Computed values

Task: estimate the rev-vdW-DF2 result for marcasite FeTe₂ (Pnnm).
Answer: unit-cell volume 126.5 Å³ and number of atoms in the cell 6

Task: estimate the r²SCANh result for orthorhombic Sr(N₃)₂ (Fddd).
Answer: unit cell volume (56 atoms) 832.7 Å³

Task: estimate the SevenNet-l3i5 (machine-learned potential) result for tetragonal SrCuPbO₄ (strontium copper lead oxide) (I4mm).
Answer: volume of the conventional unit cell 188.3 Å³ and number of formula units Z 2

Q: What does r2SCAN give for orthorhombic BaSrScWO₅N (Imm2)?
A: The cell volume is 272.4 Å³, the number of atoms in the cell is 20 and the volume per atom is 13.62 Å³.